We ran rVV10 on monoclinic WHfTe2S2 in #8 and found that its unit cell volume (12 atoms) is 291.3 Å³.